## YbHgF4 [P4/mmm]
DFT-r2SCAN results
reflection dip wavelength λ_dip: 520 nm
reflectivity at the bottom of the spectral dip: 3 %

## YHfGe [I4/mmm]
DFT-r2SCAN results
real dielectric function ε1(633 nm): 4.1
dielectric loss factor ε″ at 633 nm wavelength: 15